With r²SCAN, we obtain for triclinic Ba2Cd2Se3SO16 in P1, no. 1 a cell volume V of 345.7 Å³ and a number of formula units Z of 1.
With GGA-PBEsol, we obtain for rhombohedral Mn3HgS2Se2 in R3m, no. 160 (remark: not the ground state) a cell volume V (hexagonal axes) of 572.2 Å³ and a number of formula units Z of 3.
Calculations on monoclinic ZnBeSi2N4 in P21, no. 4 with HSE yield a cell volume V (16 atoms) of 148.8 Å³ and a volume per atom of 9.300 Å³.
With AM05, we obtain for orthorhombic Sn2Pb3Si3 in Amm2, no. 38 a cell volume V (Z = 2) of 503.8 Å³.
With r²SCAN, we obtain for KLiO in Cmce a cell volume V (24 atoms) of 348.7 Å³.
With r²SCAN, we obtain for tetragonal Cs4NaAg3F12 in I4/mmm, no. 139 a cell volume V (Z = 2) of 700.0 Å³.
Calculations on cotunnite-type CaF2 with PET-OMAD-S (machine-learned potential) yield a cell volume V of 146.3 Å³ and a number of atoms in the cell of 12.
Calculations on cubic Ca4Ga3Al3O13 in P-43n, no. 218 with r²SCAN yield a cell volume V of 702.9 Å³ and a number of formula units Z of 2.
With r²SCAN, we obtain for hexagonal ZnO in P6222, no. 180 a cell volume V (Z = 3) of 63.66 Å³ and a volume per atom of 10.61 Å³.
With GGA-PBEsol, we obtain for tetragonal AgHg2BTe4 in I-4, no. 82 a cell volume V of 459.4 Å³ and a number of atoms in the cell of 16.
With r²SCAN, we obtain for Lu2Be17 in R-3m a cell volume V (hexagonal axes) of 558.6 Å³ and a number of atoms in the cell of 57.
With MS-PBEl, we obtain for SiO2 in P21 a cell volume V of 190.4 Å³ and a number of atoms in the cell of 12.
Calculations on rhombohedral KHf3N4 in R-3m, no. 166 with r²SCAN yield a cell volume V (hexagonal axes, 24 atoms) of 318.2 Å³ and a volume per atom of 13.26 Å³.
Calculations on monoclinic Hf4Pt3Ag in Pm, no. 6 with r²SCAN+rVV10 yield a cell volume V (8 atoms) of 149.9 Å³ and a volume per atom of 18.74 Å³.
Calculations on rhombohedral Ti4HfCN4 in R3m, no. 160 with r²SCAN+SOC yield a cell volume V (hexagonal axes) of 302.8 Å³, a number of formula units Z of 3 and a volume per atom of 10.09 Å³.
Calculations on monoclinic LuWO4 in P2/c, no. 13 with BEEF-vdW yield a cell volume V of 148.8 Å³ and a number of atoms in the cell of 12.
Calculations on tetragonal K2NaCdF6 in I4/m, no. 87 with r²SCAN yield a cell volume V of 312.7 Å³ and a number of atoms in the cell of 20.
With rMS-RPBEl, we obtain for tetragonal VGe2 in I4/mmm, no. 139 a cell volume V of 86.91 Å³, a number of formula units Z of 2 and a volume per atom of 14.49 Å³.
With r²SCAN, we obtain for hexagonal CaPdSb in P63/mmc, no. 194 a cell volume V (Z = 2) of 147.2 Å³.
With r²SCAN, we obtain for monoclinic Cs4CdZnPb2 in C2/m, no. 12 a cell volume V (16 atoms) of 748.8 Å³.
With r²SCAN, we obtain for orthorhombic Ca3MgH2 in Cmcm, no. 63 a cell volume V (Z = 4) of 585.4 Å³.
With r²SCAN, we obtain for orthorhombic Zr4InC2 in Cmcm, no. 63 a cell volume V (28 atoms) of 487.5 Å³.
Calculations on rhombohedral KOsF6 in R-3, no. 148 with r²SCAN+rVV10 yield a cell volume V (hexagonal axes, Z = 3) of 334.3 Å³ and a volume per atom of 13.93 Å³.
Calculations on cubic Fe7Mn in Im-3m, no. 229 with r²SCAN yield a cell volume V of 194.1 Å³ and a number of atoms in the cell of 16.
With r²SCAN, we obtain for orthorhombic Rb3Tl3Bi2 in Cmcm, no. 63 a cell volume V of 1441 Å³ and a number of atoms in the cell of 32.
With DFT-LDA, we obtain for LiAg2Si in Fm-3m a cell volume V of 227.0 Å³ and a number of formula units Z of 4.
With r²SCAN, we obtain for tetragonal Ta3S2 in I4/mmm, no. 139 a cell volume V (Z = 2) of 180.6 Å³.
Calculations on orthorhombic Fe2IrNi3B6 in Amm2, no. 38 with GGA-PBEsol yield a cell volume V of 197.5 Å³ and a number of formula units Z of 2.
Calculations on LaIr2Zn2 in I4/mmm with r²SCAN yield a cell volume V of 189.6 Å³ and a number of atoms in the cell of 10.
Calculations on rhombohedral LiCr2AsO6 in R3, no. 146 with r²SCAN+U yield a cell volume V (hexagonal axes, Z = 3) of 285.6 Å³.
Calculations on orthorhombic TaSi in Pnma, no. 62 with MACE-MPA-0 (machine-learned potential) yield a cell volume V (Z = 4) of 120.5 Å³ and a volume per atom of 15.06 Å³.
Calculations on orthorhombic SrLaNaSSe2 in Cmcm, no. 63 with r²SCAN yield a cell volume V (24 atoms) of 662.9 Å³ and a volume per atom of 27.62 Å³.